Computed values

At the r2SCAN level, tetragonal Re6Al3As (P4/nmm) shows a net moment per formula unit of 0.00 μB.